DFT results

Calculations on Ti2Si2O7 in C2/m with MACE-MPA-0 (machine-learned potential) yield a unit cell volume (22 atoms) of 248.4 Å³. With MEAM (force field), we obtain for tetragonal MnCo4Fe4 in I4/mmm, no. 139 a unit cell volume (Z = 2) of 207.7 Å³ and a volume per atom of 11.54 Å³. Calculations on Rb2Ga2Sb2O7 in P-3m1 with r2SCAN meta-GGA yield a unit cell volume of 247.8 Å³ and a number of formula units Z of 1. With r2SCAN meta-GGA, we obtain for orthorhombic Fe3Pt5 in Ibam, no. 72 a unit cell volume of 460.8 Å³, a number of formula units Z of 4 and a volume per atom of 14.40 Å³.